First-principles data

* TaNb14Ir (Cmmm): r2SCAN meta-GGA density of states at the Fermi level 1.13 per eV per atom
* As<sub>2</sub>Te<sub>5</sub> (#12): r2SCAN+rVV10 density of states at the Fermi level 0.041 per eV per atom
* iron rhodium germanide FeRh<sub>4</sub>Ge<sub>2</sub> (#166): r2SCAN meta-GGA density of states at the Fermi level 0.29 per eV per atom
* CaPd<sub>4</sub>Pt<sub>2</sub> intermetallic (#139): r2SCAN meta-GGA density of states at the Fermi level 0.96 per eV per atom
* samarium nickel antimonide SmNiSb<sub>2</sub> (#129): r2SCAN meta-GGA density of states at the Fermi level 0.57 per eV per atom
* molybdenum chromium boride Mo<sub>2</sub>Cr<sub>3</sub>B<sub>4</sub> (#14): r2SCAN meta-GGA density of states at the Fermi level 0.58 per eV per atom
* zirconium niobium indium carbide Zr<sub>2</sub>Nb<sub>4</sub>In<sub>3</sub>C<sub>3</sub> (#15): r2SCAN meta-GGA density of states at the Fermi level 0.34 per eV per atom
* CuNiSe2 (Pc): r2SCAN meta-GGA density of states at the Fermi level 0.49 per eV per atom
* Mg<sub>2</sub>Au<sub>2</sub>Ga<sub>3</sub> intermetallic (#12): r2SCAN meta-GGA density of states at the Fermi level 0.26 per eV per atom
* Ti<sub>11</sub>Co<sub>4</sub>Pd<sub>9</sub> intermetallic (#65): r2SCAN meta-GGA density of states at the Fermi level 0.72 per eV per atom
* Y<sub>5</sub>Ru<sub>2</sub>In<sub>2</sub> intermetallic (#64): r2SCAN meta-GGA density of states at the Fermi level 0.68 per eV per atom
* lanthanum iridium antimonide La<sub>3</sub>IrSb (#62): r2SCAN+rVV10 density of states at the Fermi level 0.54 per eV per atom
* NdCrGe3 (P63/mmc): r2SCAN meta-GGA density of states at the Fermi level 0.24 per eV per atom
* Ti6IrZn5 (Cmmm): r2SCAN meta-GGA density of states at the Fermi level 0.56 per eV per atom
* calcium indium antimonide CaInSb (#63): r2SCAN+rVV10 density of states at the Fermi level 0.065 per eV per atom
* manganese tantalum sulfide MnTa<sub>4</sub>S<sub>10</sub> (#160): r2SCAN+rVV10 density of states at the Fermi level 0.48 per eV per atom
* Sc4TiTa3N8 (R-3m): r2SCAN meta-GGA density of states at the Fermi level 0.34 per eV per atom
* titanium chromium germanide Ti<sub>3</sub>Cr<sub>2</sub>Ge<sub>3</sub> (#193): r2SCAN meta-GGA density of states at the Fermi level 0.87 per eV per atom
* Co<sub>5</sub>Ga intermetallic (#12): r2SCAN meta-GGA density of states at the Fermi level 0.74 per eV per atom
* face-centered cubic K: r2SCAN meta-GGA density of states at the Fermi level 0.73 per eV per atom
* BaAg<sub>5</sub>Ga<sub>7</sub> intermetallic (#44): r2SCAN meta-GGA density of states at the Fermi level 0.25 per eV per atom
* ScHf<sub>3</sub>Ni<sub>12</sub> intermetallic (#123): r2SCAN meta-GGA density of states at the Fermi level 0.23 per eV per atom
* HfRhPtIn intermetallic (#119): r2SCAN meta-GGA density of states at the Fermi level 0.18 per eV per atom
* BiCGeLa<sub>4</sub> (#63): r2SCAN meta-GGA density of states at the Fermi level 0.48 per eV per atom